| compound | symmetry | case | theory | frequency below which heat is carried in 100 nm grains (50%) [cm-1] | frequency below which heat is carried in 100 nm grains (90%) [cm-1] |
|---|---|---|---|---|---|
| Nb₄N₅ | #87 | temperature: 300 K | DFT-r2SCAN | 134 | 226 |